Simulation summary

With PBEsol, we obtain for Zn3SeTe2 (I-4m2, #119) a unit cell volume of 311.9 Å³ and a number of atoms in the cell of 12. With MACE-MPA-0 (machine-learned potential), we obtain for HfSnSi2O8 (Pmmm, #47) a unit cell volume of 125.9 Å³, a number of formula units Z of 1 and a volume per atom of 10.49 Å³.